Simulation summary

[r²SCAN] K5Mo4O14F in C2/c: net moment = 0.00 μB per formula unit